| crystal | space group | system | method | result |
|---|---|---|---|---|
| cesium mercury gold chloride (CsHg$_2$AuCl$_8$) | P$\bar{1}$ | - | r2SCAN+rVV10 | cell volume per atom 30.4 Å^3/atom |
| strontium magnesium fluoride (Sr$_4$Mg$_3$F$_{14}$) | P$\bar{6}$2m | - | r2SCAN | mean atoms-in-molecules (AIM) charge on Sr 1.73 e; mean atoms-in-molecules (AIM) charge on Mg 1.79 e; mean atoms-in-molecules (AIM) charge on F -0.88 e |
| europium yttrium vanadium oxide (Eu$_3$YV$_4$O$_{16}$) | C222 | - | r2SCAN | distance to the convex hull 1 meV/atom; cohesion energy 6.18 eV per atom; density 5.05 g cm⁻³ |
| RbTh$_2$(PO$_4$)$_3$ | C2/c | - | r2SCAN shifted to the HSE06 gap | 589 nm refractive index for polarization 32° off the c-axis 1.71; refractive index at 589 nm for light polarized along b 1.74; principal refractive index at 589 nm (44° from a) 1.75 |
| FeCo$_2$Pt$_5$ intermetallic | Pbam | - | r2SCAN | Fermi-level density of states g(E$_F$) in the presence of SOC 0.64 per eV per atom; cohesive energy including spin-orbit coupling 5.14 eV per atom |
| ordered W$_{0.5}$Mo$_{0.5}$(221) surface | Fd$\bar{3}$m | - | r2SCAN | electron work function 4.19 eV |
| Cu$_3$InSnBi intermetallic | R3 | on the lattice of Au3InSnBi | r2SCAN | nearest-neighbor distance averaged over all atoms 2.695 Å; mean bond length between the Cu site and its 8 nearest neighbours 2.889 Å |
| Ta3GeC2 | P63/mmc | - | r2SCAN | unscreened Drude plasma energy 4.78 eV; smallest principal Drude plasma energy ħω_p 4.57 eV; energy of the lowest-lying plasmon 22.46 eV; −ε$_1$/ε$_2$ at 633 nm 0.24; fraction of incident sunlight absorbed by an opaque specimen 34 %; luminous transmittance T$_{lum}$ for a 10 nm thin film 19 % |